Computed values

With r²SCAN+rVV10, we obtain for CdPo(1 1 0) (space group F-43m, no. 216) a surface energy of 0.31 J/m2.

Calculations on LuBiO4 (space group P21/c, no. 14) with r2SCAN yield an electronic permittivity of 5.64, an ionic permittivity of 20.2, a refractive index of 2.37, a birefringence of 0.112, a reflectance below the gap of 0.166 and an electronic polarisability of 11.4 Å³ per formula unit.

Calculations on Y2Ru2Sn (space group Immm, no. 71) with r2SCAN yield an interband ε2 (3 eV) of 15 and an interband ε2 (5 eV) of 7.9.

With PBEsol, we obtain for CuGaSTe (space group I212121, no. 24) a volume of 22.3 Å³/atom.

With vdW-DF, we obtain for AgSn2 (space group Fm-3m, no. 225) (under biaxial strain of -1.6% in the (111) plane) (remark: doubtful) a mean Fermi velocity of 9.781 10⁵ m/s and an energy relative to the unstrained cell of -4.118 meV/atom.

Calculations on MgSc2SnO6 (space group R3, no. 146) with r2SCAN yield an electron Frohlich coupling of 1.78, an electron polaron binding of 150 meV, an electron polaron mass of 0.83 m_e and a mean longitudinal polar phonon of 83 meV.

Calculations on GaSc3N3As (space group P3m1, no. 156) with PET-MAD-S 1.6 (machine-learned potential) (remark: without LO-TO splitting) yield a highest zone-center phonon frequency of 632 cm-1.

Calculations on Ca2Pd6Ge (space group P-3m1, no. 164) with r2SCAN yield a unscreened plasma energy of free electrons of 4.51 eV, a least unscreened plasma energy over polarisations of 3.60 eV, a plasmonic quality −ε1/ε2 at 633 nm of 0.06, a sunlight absorbed by an opaque piece of 41 %, a daylight through a 10 nm film of 28 % and a width of hyperbolic range of 0.00 eV.

Calculations on Sr2Ag4In3 (space group Cmce, no. 64) with r2SCAN yield an interband ε2 (0.5 eV) of 105, an interband ε2 (0.75 eV) of 67, an interband ε2 (1 eV) of 41, an interband ε2 (1.25 eV) of 32, an interband ε2 (1.5 eV) of 20 and an interband ε2 (2 eV) of 12.

With PET-OMat-S (machine-learned potential), we obtain for Ti2V3Mn (space group R-3m, no. 166) (remark: without LO-TO splitting) a highest zone-center phonon frequency of 377 cm-1.

Calculations on the (01-12) surface of La11Mn3C18 (space group R-3) (ending in LaC (out of La2C3) over LaC, C, LaC2 (out of La2C3) and C, from the bulk band edges) with r2SCAN yield a surface ionization energy of 2.68 eV.

Calculations on Sr3Lu4O9 (space group R-3, no. 148) with r²SCAN+rVV10 yield a volume of 15.2 Å³/atom.

With r²SCAN+U, we obtain for YMn3(BO3)4 (space group R3) a field gradient Vzz (Y) of -4.45 ×10²¹ V/m², a field gradient's asymmetry (Y) of 0.00, a field gradient Vzz (Mn) of -4.90 ×10²¹ V/m², a field gradient's asymmetry (Mn) of 0.70, a quadrupole coupling size (Mn) of 39.1 MHz and a highest NQR line (Mn) of 10.9 MHz.

Calculations on SiS2 (space group Pna21, no. 33) ((001) biaxial strain, ε∥ = +1.5%, ε⊥ = 0) with HSE06 yield a theoretical band gap of 4.17 eV.

With r²SCAN+U, we obtain for Mn5O8 (space group C2/m, no. 12) an elastic constant (C46) of -14.3 GPa.

Calculations on Ti2O (space group Pnnm, no. 58) with HSE06 yield a theoretical band gap of 0.00 eV.

Calculations on Hf on In's site next to a vacancy of Zn in InGaZnO4 (space group P2/m) (an ordered alloy) with r2SCAN (remark: the host may rearrange around Hf_In–v_Zn(+1)) yield a metastable transition level above valence band (+1/0) of -0.21 eV.

With BEEF-vdW, we obtain for AlSb (space group F-43m) a lattice constant a of 6.256 Å. In experiments on it, a = 6.136 Å (sphalerite, 298 K).

With r²SCAN+rVV10, we obtain for Cs2KPBr6 (space group P21/c, no. 14) an energy above hull of 58 meV/atom, a cohesive energy of 2.83 eV/atom and a density of 3.81 g/cm³.

With r2SCAN, we obtain for BaTeP2O8 (space group C2/m, no. 12) a hole mass (harmonic mean over directions) of 3.130 m_e.

Calculations on HfTi2Pt4Sb4 (space group I-42m, no. 121) with HSE06 yield a theoretical least direct gap of 1.89 eV, a theoretical band gap with spin-orbit coupling of 1.36 eV and a theoretical least direct gap with spin-orbit coupling of 1.76 eV.

With HSE06, we obtain for Sr4Ag4TeS3Br4 (space group I4mm, no. 107) a density of 5.272 g/cm³, a mean distance to the nearest neighbour of 2.875 Å, a lattice constant a of 6.700 Å, a lattice constant c of 18.60 Å, a mean distance from Te to its 4 nearest neighbours of 2.924 Å and a mean distance from S to its 4 nearest neighbours of 2.701 Å.

Calculations on C12H15N3S2 (space group Cc, no. 9) with r²SCAN+rVV10 yield an electron mass (at 5° from c) of 7.8 m_e, an electron mass (along b) of 23 m_e and an electron mass (at 5° from the normal to the bc plane) of 34 m_e.

With PBEsol, we obtain for Hf2MoSi6 (space group C222, no. 21) (remark: without LO-TO splitting) a highest zone-center phonon frequency of 399 cm-1.

With r2SCAN, we obtain for Ca6Au5In (space group Cmmm, no. 65) a plasma frequency of 4.81 eV, a rms Fermi velocity of 5.82 ×10⁵ m/s, a resistivity times mean free path of 13.8 ×10⁻¹⁶ Ω m², a lowest plasma frequency of 4.25 eV, a highest plasma frequency of 5.53 eV and a resistivity times mean free path along best axis of 11.3 ×10⁻¹⁶ Ω m².

Calculations on ZrFePt2 (space group I4/mmm, no. 139) with r2SCAN yield a states at the Fermi level of 0.46 per eV per atom.

With r2SCAN, we obtain for Ge→In substitution at the NiGe(010)/Ge(001) junction interface (impurity sheet density 1.55×10¹⁴ cm⁻²) (remark: the Fermi level reaches a band edge; an idealized interface; this method failed its lab check) an electron barrier of 0.38 eV and a hole barrier of -0.02 eV.

Calculations on PbMnO3 (space group P2/c) with r²SCAN+U+rVV10 yield a density of 7.02 g/cm³.

Calculations on rock-salt HfN (space group Fm-3m) (+2.4% uniaxial strain along [111]) with HSE06 yield a theoretical band gap of 0.00 eV. Measurements on unstrained HfN (Fm-3m) find a band gap of 0 eV (a metal, no gap).

With r2SCAN, we obtain for the (0001) surface of RbBeNbO4 (space group P31c) a surface energy of 0.45 J/m2.

With HSE06, we obtain for SrIrFeB2 (space group I-4m2) a density of states within about 0.2 eV of the Fermi level of 0.420 states/eV per atom, a spin polarisation near the Fermi level of -8.05 % and a largest spin moment on one atom of 2.457 μB.

Calculations on Y4Be4Al3Si (space group P-6m2, no. 187) (spin-orbit: if heavy) with r2SCAN yield a logarithmic mean energy of the phonons that couple in r2SCAN, with any correction for spin-orbit coupling of 18.4 meV, a London penetration depth without defects in r2SCAN, with any correction for spin-orbit coupling of 60 nm, a coherence length without defects in r2SCAN, with any correction for spin-orbit coupling of 50 nm, a spread of the superconducting gap over the Fermi surface in r2SCAN, with any correction for spin-orbit coupling of 62 % and a product of λ and the phonons' mean square energy in r2SCAN, with any correction for spin-orbit coupling of 506 meV².